Computed values

AgV2Br6 [P-31m] | r2SCAN+U+rVV10 | Br-site Vzz -20.1 ×10²¹ V/m² | Br quadrupolar asymmetry parameter ηQ 0.26 | abs(CQ) for Br 150 MHz | highest Br NQR frequency 76.0 MHz